First-principles data

Task: estimate the PET-MAD-S 1.6 (machine-learned potential) result for Ge9Si2C5 [Pm].
Answer: unit cell volume 263.1 Å³, number of formula units Z 1 and volume per atom 16.44 Å³

Q: What does r2SCAN+rVV10 give for Sc5Hf5Si6 [Amm2, orthorhombic]?
A: The unit cell volume is 591.4 Å³ and the number of formula units Z is 2.

Task: estimate the PBEsol result for AuPb4 [Ccce].
Answer: unit cell volume (Z = 4) 564.6 Å³

Q: What does HSE06 give for Hf5WZn2 [I4/mmm, tetragonal]?
A: The unit cell volume (Z = 2) is 312.5 Å³.

Task: estimate the HSEsol result for Ba8Bi8AtCl39 [P1, triclinic].
Answer: unit cell volume (56 atoms) 1753 Å³

Task: estimate the PBEsol result for MgZnSn2P3Sb [P1].
Answer: unit cell volume 203.9 Å³, number of formula units Z 1 and volume per atom 25.49 Å³

Q: What does r2SCAN+rVV10 give for NiFeSe2 [P-4m2, tetragonal] (remark: not the ground state; doubtful)?
A: The unit cell volume (4 atoms) is 77.66 Å³.

Task: estimate the r2SCAN result for CaAgZn2Al2 [P-3m1, trigonal].
Answer: unit cell volume 114.6 Å³ and number of atoms in the cell 6